- Ba₇CaAs₁₆S₃₂ in P1, no. 1: HSEsol formation energy -0.79 eV atom⁻¹